Calculated properties

- Ge3C (space group P-4m2): PET-OMAD-S (machine-learned potential) unit cell volume (4 atoms) 67.19 Å³, volume per atom 16.80 Å³